Calculated properties

DFT-PBEsol predicts that Cd<sub>5</sub>ZnS<sub>4</sub>TeSe (Pm) has a unit-cell volume (Z = 1) of 309.0 Å³.

DFT (r2SCAN) predicts that Li<sub>6</sub>Ca<sub>3</sub>Mg<sub>2</sub>O<sub>8</sub> (R-3m) has a unit-cell volume (hexagonal axes, 57 atoms) of 574.0 Å³.

hybrid DFT (HSE06) gives Ag4Cd2SiGeS4Se4 (Amm2) a unit-cell volume of 784.5 Å³ and a number of atoms in the cell of 32.

DFT (r2SCAN) predicts that AlGaN<sub>2</sub> (P4/mmm) has a unit-cell volume of 35.34 Å³ and a number of formula units Z of 1.

DFT (r2SCAN) predicts that BaCuF<sub>5</sub> (C2/c) has a unit-cell volume of 404.6 Å³ and a number of atoms in the cell of 28.

DFT-PBEsol gives TiAu<sub>6</sub>Zn (P4/mmm) a unit-cell volume (Z = 1) of 132.6 Å³.

DFT (r2SCAN) gives Na2CuP (Cmcm) a unit-cell volume (Z = 4) of 312.0 Å³ and a volume per atom of 19.50 Å³.

DFT-PBEsol predicts that KNb3O7 (I-4m2) has a unit-cell volume of 266.9 Å³ and a number of atoms in the cell of 22.

DFT (r2SCAN) predicts that MoNiSi (Pnma) has a unit-cell volume of 150.6 Å³ and a number of atoms in the cell of 12.

revTPSS gives PbHgSe<sub>2</sub> (P3m1) a unit-cell volume of 119.6 Å³ and a number of atoms in the cell of 4.

DFT (r2SCAN) predicts that Zr<sub>6</sub>GaSi (P-6m2) has a unit-cell volume of 162.1 Å³ and a number of formula units Z of 1.

DFT (r2SCAN) predicts that Mg3CuAu2 (Cmmm) has a unit-cell volume (12 atoms) of 201.2 Å³.

DFT (r2SCAN) predicts that olivine-type NaHoGeO<sub>4</sub> has a unit-cell volume of 382.2 Å³ and a number of formula units Z of 4.

DFT (r2SCAN) predicts that rutile-type ZrO2 (P42/mnm) has a unit-cell volume of 77.31 Å³ and a number of atoms in the cell of 6.

DFT (r2SCAN) gives Zr<sub>8</sub>C<sub>3</sub>Se<sub>6</sub> (P2<sub>1</sub>/m) a unit-cell volume (34 atoms) of 630.0 Å³ and a volume per atom of 18.53 Å³.

rVV10 gives Nb<sub>2</sub>S<sub>5</sub> (P2<sub>1</sub>/m) a unit-cell volume of 331.8 Å³ and a number of atoms in the cell of 14.

DFT (r2SCAN) gives BaTl<sub>2</sub>MoWO<sub>8</sub> (R3m) a unit-cell volume (hexagonal axes) of 706.1 Å³, a number of atoms in the cell of 39 and a volume per atom of 18.10 Å³.

DFT (r2SCAN) gives Sb<sub>3</sub>S<sub>2</sub>Cl<sub>5</sub> (I-43m) a unit-cell volume (Z = 4) of 972.4 Å³.

PET-MAD-S 1.6 (machine-learned potential) predicts that PdSnSb<sub>2</sub> (R3m) has a unit-cell volume (hexagonal axes, 12 atoms) of 365.4 Å³.

DFT (r2SCAN) gives Pd<sub>8</sub>Ag (I4/mmm) a unit-cell volume of 272.8 Å³, a number of atoms in the cell of 18 and a volume per atom of 15.16 Å³.

optB88-vdW predicts that YInO<sub>2</sub>S (P4mm) has a unit-cell volume (5 atoms) of 91.00 Å³.

DFT (r2SCAN) gives Ti<sub>4</sub>(CN<sub>2</sub>)N<sub>4</sub> (Immm) a unit-cell volume of 249.0 Å³ and a number of formula units Z of 2.

r2SCAN+rVV10 predicts that BaCuSbH (P4/nmm) has a unit-cell volume (8 atoms) of 175.6 Å³ and a volume per atom of 21.95 Å³.

DFT (r2SCAN) predicts that Ag<sub>8</sub>Zn<sub>3</sub>NiSc<sub>4</sub>F<sub>28</sub> (P-1) has a unit-cell volume (44 atoms) of 606.8 Å³.

DFT (r2SCAN) predicts that Ag<sub>2</sub>Al<sub>2</sub>TeSe<sub>3</sub> (C2) has a unit-cell volume of 416.3 Å³ and a number of formula units Z of 2.

DFT (r2SCAN) gives BaZnP14 (Pnma) a unit-cell volume of 1382 Å³ and a number of atoms in the cell of 64.

DFT (r2SCAN) gives BaMgAl<sub>3</sub> (I-4m2) a unit-cell volume (Z = 2) of 251.3 Å³.

DFT-PBE predicts that ZnPdCl<sub>5</sub> (I-4) has a unit-cell volume of 320.0 Å³ and a number of formula units Z of 2.

vdW-DF2 predicts that hexagonal Li<sub>3</sub>P (P6<sub>3</sub>/mmc) has a unit-cell volume of 124.0 Å³, a number of formula units Z of 2 and a volume per atom of 15.50 Å³.

DFT (r2SCAN) predicts that Na<sub>2</sub>PdSn (F-43m) has a unit-cell volume (16 atoms) of 320.6 Å³.

MS-B86bl gives TaTi3Sb2P2 (P3m1) a unit-cell volume of 144.4 Å³ and a number of formula units Z of 1.

DFT (r2SCAN) predicts that Mn<sub>6</sub>RhPt (P4/mmm) has a unit-cell volume (8 atoms) of 113.5 Å³ and a volume per atom of 14.19 Å³.